Calculated properties

According to r²SCAN+rVV10, trigonal Na$_{2}$PdC$_{2}$ [P$\bar{3}$m1, trigonal] has a volume of the conventional unit cell (5 atoms) of 88.00 Å³.
According to r²SCAN+D3(BJ), trigonal Hf$_{2}$SSe$_{2}$Te [P3m1, trigonal] has a conventional cell volume (6 atoms) of 154.8 Å³.
According to DFT-r2SCAN, KBaCu2As2 [P-3m1] has a volume of the unit cell (Z = 1) of 149.6 Å³.
At the r²SCAN+U+rVV10 level, cubic Mg$_{3}$NiO$_{4}$ [Pm$\bar{3}$m, cubic] shows a volume of the conventional unit cell of 73.60 Å³ and a number of atoms in the cell of 8.
According to PBE+D3(BJ), hexagonal WSSe [P$\bar{6}$m2, hexagonal] has a unit-cell volume of 111.5 Å³, a number of atoms in the cell of 6 and a volume per atom of 18.59 Å³.
According to DFT-r2SCAN, monoclinic LiGaAs$_{2}$O$_{7}$ [C2, monoclinic] has a cell volume V of 248.6 Å³, a number of atoms in the cell of 22 and a volume per atom of 11.30 Å³.
At the r²SCAN+D3(BJ) level, trigonal CdAl$_{2}$GeO$_{6}$ [P$\bar{3}$m1, trigonal] shows a volume of the unit cell (10 atoms) of 110.5 Å³.
At the rSCAN level, cubic ordered Sc$_{0.25}$In$_{0.75}$N [P$\bar{4}$3m, cubic] shows a conventional cell volume of 122.4 Å³, a number of atoms in the cell of 8 and a volume per atom of 15.30 Å³.
At the DFT-PBEsol level, triclinic BaGe$_{7}$As$_{10}$P$_{2}$ [P$\bar{1}$, triclinic] shows a cell volume V of 465.9 Å³ and a number of formula units Z of 1.
At the DFT (LDA) level, chalcopyrite silver indium telluride shows a volume of the conventional unit cell of 505.4 Å³ and a number of formula units Z of 4.
At the DFT (LDA) level, trigonal HfTaNbC$_{3}$ [P3m1, trigonal] shows a unit cell volume of 67.17 Å³ and a number of atoms in the cell of 6.
According to r²SCAN+rVV10, tetragonal LuSbO$_{4}$ [P4/nbm, tetragonal] has a cell volume V of 142.2 Å³ and a number of formula units Z of 2.